At the r²SCANh level, FeTiO3 (Cc) shows a unit cell volume of 206.2 Å³ and a number of atoms in the cell of 20.